Calculated properties

We ran DFT (r2SCAN) on Y₂CoAuAl₄ (space group Amm2, orthorhombic) and found that its resistivity times mean free path along worst axis is 40.7 ×10⁻¹⁶ Ω m².
We ran DFT (r2SCAN) on Ni₁₄RhCu (space group Amm2, orthorhombic) and found that its resistivity times mean free path along worst axis is 10.2 ×10⁻¹⁶ Ω m² and its spin polarisation of current is 56 %.
We ran DFT (r2SCAN) on Pd₆AuIn (space group C2/m, monoclinic) and found that its resistivity times mean free path along worst axis is 13.6 ×10⁻¹⁶ Ω m².
When Sc₂SbS (space group R3m, rhombohedral) is calculated with DFT (r2SCAN), the resistivity times mean free path along worst axis is 42.6 ×10⁻¹⁶ Ω m².
We ran DFT (r2SCAN) on ordered TaW₂.₅Mo₂.₅ (space group C2/m, monoclinic) and found that its resistivity times mean free path along worst axis is 11.6 ×10⁻¹⁶ Ω m².
We ran DFT (r2SCAN) on CaCu5-type NdIr₅ and found that its resistivity times mean free path along worst axis is 9.06 ×10⁻¹⁶ Ω m².
We ran DFT (r2SCAN) on MoCrRuPt (space group Pmmm, orthorhombic) and found that its resistivity times mean free path along worst axis is 9.43 ×10⁻¹⁶ Ω m² and its spin polarisation of current is -22 %.
We ran DFT (r2SCAN) on YHfCu₂ (space group P4/mmm, tetragonal) and found that its resistivity times mean free path along worst axis is 23.8 ×10⁻¹⁶ Ω m².
We ran DFT (r2SCAN) on Y₅Ru₂Au (space group I4/mcm, tetragonal) and found that its resistivity times mean free path along worst axis is 35.0 ×10⁻¹⁶ Ω m².
We ran DFT (r2SCAN) on Y₂Co₃Ni (space group R3̄m, rhombohedral) and found that its resistivity times mean free path along worst axis is 38.3 ×10⁻¹⁶ Ω m² and its spin polarisation of current is 30 %.
When V₁₄CrIr (space group Cmmm, orthorhombic) is calculated with DFT (r2SCAN), the resistivity times mean free path along worst axis is 10.6 ×10⁻¹⁶ Ω m² and the spin polarisation of current is -1 %.
We ran DFT (r2SCAN) on Cu2NiSn (space group Pmmn) and found that its resistivity times mean free path along worst axis is 11.9 ×10⁻¹⁶ Ω m².
When TmFe₄Si₂ (space group Pnnm, orthorhombic) is calculated with DFT (r2SCAN), the resistivity times mean free path along worst axis is 23.1 ×10⁻¹⁶ Ω m² and the spin polarisation of current is 75 %.
When CaZnIn₄ (space group Cmcm, orthorhombic) is calculated with DFT (r2SCAN), the resistivity times mean free path along worst axis is 17.4 ×10⁻¹⁶ Ω m².
We ran DFT (r2SCAN) on Ta₆Ru₅Pd (space group Immm, orthorhombic) and found that its resistivity times mean free path along worst axis is 11.0 ×10⁻¹⁶ Ω m².
We ran DFT (r2SCAN) on V₃Pd₂ (space group I4/mmm, tetragonal) and found that its resistivity times mean free path along worst axis is 32.9 ×10⁻¹⁶ Ω m².
We ran DFT (r2SCAN) on TaNi9Si2 (space group P4/mmm) and found that its resistivity times mean free path along worst axis is 75.3 ×10⁻¹⁶ Ω m².
We ran DFT (r2SCAN) on CaCu₆In₆ (space group Immm, orthorhombic) and found that its resistivity times mean free path along worst axis is 16.6 ×10⁻¹⁶ Ω m².
We ran DFT (r2SCAN) on La₂MgPd₃P₄ (space group P4̄m2, tetragonal) and found that its resistivity times mean free path along worst axis is 42.0 ×10⁻¹⁶ Ω m².
When IrV2S4 (space group C2/m) is calculated with DFT (r2SCAN), the resistivity times mean free path along worst axis is 76.2 ×10⁻¹⁶ Ω m².
We ran DFT (r2SCAN) on In2Zr2TiS6 (space group C2/m) and found that its resistivity times mean free path along worst axis is 208 ×10⁻¹⁶ Ω m².
When SrRu₂Si₂ (space group I4/mmm, tetragonal) is calculated with DFT (r2SCAN), the resistivity times mean free path along worst axis is 32.9 ×10⁻¹⁶ Ω m².
We ran DFT (r2SCAN) on Y₃PdO (space group Cmcm, orthorhombic) and found that its resistivity times mean free path along worst axis is 49.9 ×10⁻¹⁶ Ω m².
When Ti2Ru5B4 (space group Pbam) is calculated with DFT (r2SCAN), the resistivity times mean free path along worst axis is 41.7 ×10⁻¹⁶ Ω m².